Task: estimate the r²SCAN result for MgLaPtIn3 (space group Pmma) ((001) in-plane biaxial strain of -4.5%).
Answer: maximum first-shell bond length around magnesium 2.578 Å and lattice strain Δd/d0 of the (001) planes 4.315 %